When rhombohedral Hg2Se4TeZn3 in #160 (pressurized to 2 GPa) is calculated with r2SCAN+D3(BJ), the theoretical Eg is 0.2 eV.

When rhombohedral Ru4ScZr3 in #166 is calculated with r²SCAN, the theoretical Eg is 0.0 eV.

We ran HSE on rhombohedral GePb2Si2 in #166 and found that its theoretical Eg is 0.0 eV.

When monoclinic AlNb2O8V in #8 (AFM stacking of FM (110) layers) is calculated with HSE, the theoretical Eg is 3.0 eV.

When YPd5Al4 in P4/mmm (+1.5% uniaxial strain along [100]) is calculated with GGA-PBEsol, the theoretical Eg is 0.0 eV.

When orthorhombic AgAuBa2Mg4Si2 in #38 is calculated with HSE, the theoretical Eg is 0.0 eV.

We ran HSE on perovskite PbRuO3 in Pnma and found that its theoretical Eg is 0.0 eV.

When BaMg2S3 in Immm is calculated with HSE, the theoretical Eg is 2.9 eV.

We ran HSE on PuVCl5 in P21/m and found that its theoretical Eg is 2.3 eV.

We ran HSE on BaPtF6 in R-3 and found that its theoretical Eg is 4.9 eV.

When tetragonal Ag5Al4Mg in #123 (in the MgPd5Al4 lattice) is calculated with GGA-PBEsol, the theoretical Eg is 0.0 eV.

When trigonal Cl6KMgSc in #163 is calculated with HSE, the theoretical Eg is 5.8 eV.

When 6H-zinc monosulfide in #186 is calculated with GW (G₀W₀@r2SCAN), the theoretical Eg is 3.7 eV. Experiment gives ZnS (P63mc) a band gap of 3.84 eV (6H).

When cuprite red copper oxide is calculated with N12, the theoretical Eg is 0.6 eV. Experiment gives it a band gap of 2.2 eV (direct).

We ran r2SCAN+rVV10 on monoclinic C6H4Ag2N4 in #14 and found that its theoretical Eg is 2.8 eV.

We ran HSE on monoclinic Bi2Na3Se6Tb in #12 (remark: 4f levels left out) and found that its theoretical Eg is 2.4 eV.

When Na2PtPaO6 in R-3 is calculated with r²SCAN, the theoretical Eg is 0.0 eV.

When Ba2PtSbN in P4/mmm is calculated with HSE, the theoretical Eg is 0.0 eV.

When rhombohedral Ir2MgZn6(11-20) surface in #166 (14.6 Å thick film) is calculated with HSE12s, the theoretical Eg is 0.0 eV.

We ran HSE on orthorhombic strontium magnesium tetrafluoride (SrMgF4) in #63 and found that its theoretical Eg is 8.7 eV.

When cubic H6Pu2Tc in #225 is calculated with r²SCAN, the theoretical Eg is 0.0 eV.

We ran HSE06+D3 on orthorhombic elemental sulfur (S) in #67 (pressurized to 0.5 GPa) and found that its theoretical Eg is 1.7 eV. As measured, S (orthorhombic, Fddd) at ambient pressure has a band gap of 2.6 eV.

When MnAlTeO6 in C2/c is calculated with HSE, the theoretical Eg is 2.3 eV.

We ran TASK on pyrite-type N2Si ((001) biaxial strain, ε = -2.4%) and found that its theoretical Eg is 6.5 eV.

When defect chalcopyrite zinc gallium sulfide in #82 (at the r²SCAN equilibrium geometry) is calculated with LC-ωPBE, the theoretical Eg is 8.5 eV.

We ran DD-r2SCANH on rhombohedral BeBiO3 in #146 and found that its theoretical Eg is 2.6 eV.

We ran optB88-vdW on K2MgCl2I2 in I4/mmm (at 1.5 GPa) and found that its theoretical Eg is 3.7 eV.

When rhombohedral NpO12Ta3Tl2 in #166 is calculated with HSE, the theoretical Eg is 2.5 eV.

We ran HSE on Ca2C2At in C2/c and found that its theoretical Eg is 0.0 eV.

We ran r2SCAN+rVV10 on 2H-BaNiO3 in P63/mmc and found that its theoretical Eg is 1.6 eV.

We ran r²SCAN on a (0001) slab of hexagonal cadmium monoxide (CdO) in #176 (3.7 Å thick film) and found that its theoretical Eg is 1.9 eV. Experimentally, bulk CdO (phase not stated) has a band gap of 0.84 eV (100 K, indirect, thermoreflectance).

We ran r²SCAN on tetragonal CaGe4LaRu4 in #123 (in the CaLaCo4Ge4 lattice) and found that its theoretical Eg is 0.0 eV.